Calculated properties

DFT (r2SCAN) predicts that TlSbF6 (space group R-3m) (started as R-3m) has a ΔHf of -2.50 eV per atom.
hybrid DFT (HSE06) predicts that Ti6V6MnCu2 (space group Fmmm) (remark: doubtful: it includes the strain energy of another functional's geometry) has a ΔHf of 0.07 eV per atom.
DFT (PBEsol) predicts that triclinic ordered Y₂Se₂.₅S₀.₅ (space group P1̄) has a ΔHf of -1.91 eV per atom.
DFT (LDA) predicts that trigonal Mg₅CaAs₄ (space group P3̄m1) has a ΔHf of -0.81 eV per atom.
MACE-MPA-0 (machine-learned potential) gives trigonal Bi₂CaO₆ (space group P3̄1m) a ΔHf of -1.51 eV per atom.
AM05 gives tetragonal CdK₂SiTe₄ (space group I4̄2m) (I4̄2m ordered phase, 33% dissimilar pairs) (remark: doubtful: it includes the strain energy of another functional's geometry) a ΔHf of -0.51 eV per atom.
r2SCAN+D3(BJ) gives hexagonal silver cyanide (AgCN) (space group P6mm) (remark: doubtful: it relaxed to a cell whose proportions differ from the given one's by over 8%) a ΔHf of 0.46 eV per atom. Experiment gives AgCN (R3m) a formation enthalpy of 33.8 kcal/mol (298 K).
DFT (PBEsol) predicts that orthorhombic ZrReSe₄ (space group Cmmm) has a ΔHf of -0.49 eV per atom.
SevenNet-l3i5 (machine-learned potential) predicts that Mg2ZrTiO6 (space group C2/m) has a ΔHf of -2.87 eV per atom.
DFT (r2SCAN) predicts that monoclinic WBaO₂F₄ (space group P2/c) has a ΔHf of -3.26 eV per atom.
BEEF-vdW gives tetragonal Ag₇Cu₂Co₅ (space group P4/mmm) (remark: doubtful: it includes the strain energy of another functional's geometry) a ΔHf of 0.42 eV per atom.
vdW-DF3-opt1 gives orthorhombic SiCN₂ (space group Pmn2₁) (remark: doubtful: it includes the strain energy of another functional's geometry) a ΔHf of -0.16 eV per atom.
DFT (r2SCAN) gives tetragonal GaNiFe₂ (space group P4/mmm) a ΔHf of -0.17 eV per atom.
r2SCAN+rVV10 predicts that monoclinic C₁₇H₁₅BrO (space group C2) has a ΔHf of -0.04 eV per atom.
DFT (r2SCAN) gives tetragonal Zn₄FrP₃ (space group P4/mmm) a ΔHf of -0.40 eV per atom.
DFT (r2SCAN) gives cubic IrBiSe (space group P2₁3) a ΔHf of -0.32 eV per atom.